r2SCAN+rVV10 run on C8H10K4O13 (C2), (20-1) surface, ending in H over O, from the bulk band edges finished: surface electron affinity χ = -0.01 eV
r2SCAN run on BaMg2P2 (I4/mmm), (101) surface, ending in P over Mg, from the bulk band edges finished: surface electron affinity χ = 3.96 eV
HSE06 run on CdZnTe2 (102) surface (I-42d), terminated by Te over Cd2Zn2Te2, from the bulk band edges finished: surface electron affinity χ = 3.81 eV
r2SCAN run on SrPO3F (010) surface (P2_1/c), terminated by O over O, from the bulk band edges finished: surface electron affinity χ = 1.39 eV
r2SCAN run on BaCaGa4O8 (100) surface (Imm2), terminated by BaCaO2 over O, from the bulk band edges finished: surface electron affinity χ = 1.90 eV
PBEsol run on BaGaSnH (P3m1), (11-20) surface, 4.5 Å film finished: surface electron affinity χ = 3.41 eV
r2SCAN run on Cu2InO4 (211) surface (I4_1/a), terminated by Cu over O, from the bulk band edges finished: surface electron affinity χ = 5.40 eV
r2SCAN run on KCa(NH2)3 (010) surface (P2_1/c), terminated by H over KNH3, from the bulk band edges finished: surface electron affinity χ = 0.99 eV
r2SCAN+rVV10 run on C10H8N6Se2Zn (130) surface (Cmce), terminated by H over H (out of HSe), C (out of C4H2N), C, CH (out of C4H2N), H, N, HSe, C3HN (out of C4H2N), N, C, C2H2N (out of C4H2N), H, N, Zn, N and HSe, from the bulk band edges finished: surface electron affinity χ = 3.33 eV
r2SCAN run on Bi4MnS7 (31-1) surface (C2/m), terminated by S over Bi, from the bulk band edges finished: surface electron affinity χ = 3.78 eV
HSE06 run on K2Co(HPO3)2·2H2O (001) surface (C2/m), terminated by H over O, from the bulk band edges finished: surface electron affinity χ = 0.99 eV
HSE06 run on BaSrTi2O6 (I4mm), (110) surface, ending in BaSrO2 over Ti2O4, from the bulk band edges finished: surface electron affinity χ = 0.64 eV
HSE06 run on Mg2OS (001) surface (Pmmn), terminated by MgS over O, from the bulk band edges finished: surface electron affinity χ = 1.51 eV
HSE06 run on monoclinic ErO(OH), (100) surface plane, terminated by H over 2 O, from the bulk band edges (remark: 4f levels left out) finished: surface electron affinity χ = 0.34 eV
HSE06 run on half-Heusler TiNiSn (100) surface (F-43m), terminated by Ni over TiSn, from the bulk band edges finished: surface electron affinity χ = 3.70 eV
HSE06 run on Ba4Zr3TiO12 (101) surface (P4/mmm), terminated by half a plane of BaO over ZrO2 and BaO, from the bulk band edges finished: surface electron affinity χ = 1.88 eV
HSE06 run on RbMnF4·H2O (10-1) surface (C2/c), terminated by H over HO, from the bulk band edges finished: surface electron affinity χ = 3.70 eV
HSE06 run on CaIr2P2 (P3221), (0001) surface, ending in half a plane of Ir over P, from the bulk band edges finished: surface electron affinity χ = 3.69 eV
HSE06 run on ZnInCrS4 (121) surface (Imma), terminated by half a plane of S over half a plane of Cr, half a plane of S and S, from the bulk band edges finished: surface electron affinity χ = 4.55 eV
r2SCAN run on ZnTa2N4 (111) surface (Fd-3m), terminated by half a plane of Ta over Zn, from the bulk band edges finished: surface electron affinity χ = 2.89 eV
HSE06 run on CuAu-ordered GaAlN2 (001) surface, terminated by half a plane of Ga over N, from the bulk band edges finished: surface electron affinity χ = 0.95 eV
HSE06 run on Cu2MgSiTe3S (11-1) surface (Cm), terminated by Cu over Te, from the bulk band edges finished: surface electron affinity χ = 4.28 eV
HSE06 run on Cu2BeSiSe4 (101) surface (I-42m), terminated by half a plane of Be over Se, from the bulk band edges finished: surface electron affinity χ = 4.12 eV
r2SCAN run on PbZrF6 (111) surface (Cmme), terminated by half a plane of F over F, half a plane of F and Pb, from the bulk band edges finished: surface electron affinity χ = 3.22 eV
r2SCAN+rVV10 run on Cd2SnAs4 (100) surface (Pnma), terminated by As over Cd2SnAs, from the bulk band edges finished: surface electron affinity χ = 4.48 eV
HSE06 run on double perovskite MgLa2IrO6 (010) surface, film 5.6 angstroms in thickness finished: surface electron affinity χ = 3.63 eV
HSE06 run on In2Ga2AsSb3 (11-20) surface (P3m1), film 4.4 angstroms in thickness finished: surface electron affinity χ = 3.49 eV
r2SCAN run on Ba3LaInO6 (11-20) surface (R-3c), terminated by 2 Ba over 2 O, from the bulk band edges finished: surface electron affinity χ = 0.14 eV
HSE06 run on Pb2Sn2S3Se (110) surface (P4mm), film 8.8 angstroms in thickness finished: surface electron affinity χ = 3.32 eV
HSE06 run on BaCdO2 (001) surface (Pnma), film 17.9 angstroms in thickness finished: surface electron affinity χ = 3.50 eV
r2SCAN run on TmP5 (010) surface (P2_1/m), terminated by TmP over P, from the bulk band edges (remark: 4f levels left out) finished: surface electron affinity χ = 4.18 eV
PBEsol run on Pb5Se4Te (010) surface (Immm), film 9.3 angstroms in thickness finished: surface electron affinity χ = 3.85 eV